- Ca₃Y₂Sb₃O₁₄ (C2/m): DFT-r2SCAN energy of formation -2.6 eV/atom
- Co₄Rh₅Zn (P4/mmm): DFT-r2SCAN energy of formation -0.1 eV/atom
- SrNiP (P-6m2): rMS-RPBEl energy of formation -0.8 eV/atom
- TaNiGe (P-6m2): DFT (LDA) energy of formation -0.4 eV/atom
- ZrV₅Cr₂ (I4/mmm): DFT-r2SCAN energy of formation 0.3 eV/atom
- La4Sn (Imma): DFT-r2SCAN energy of formation -0.4 eV/atom
- Pb3SnTe4 (Cmmm): r²SCANh energy of formation -0.5 eV/atom
- FeCr(PO₄)₂ (R3): r²SCAN+U energy of formation -2.3 eV/atom
- CoRhPt (C2/m): DFT-r2SCAN energy of formation -0.1 eV/atom
- CsAlC₂O₆ (R-3): DFT (LDA) (remark: doubtful: it includes the strain energy of another functional's geometry) energy of formation -2.2 eV/atom
- copper aluminium ditelluride (CuAlTe₂) (R3m): LAK energy of formation -0.3 eV/atom
- Rh3Al (P63/mmc): DFT-PBEsol energy of formation -0.5 eV/atom